Formula  Space group  Method  Result
CaZn2MnN16H32Cl8  P2/m  r2SCAN+rVV10  volume of the unit cell (Z = 1) 582.0 Å³; volume per atom 9.700 Å³
YMgAl4  F-43m  N12  volume of the unit cell 458.7 Å³; number of atoms in the cell 24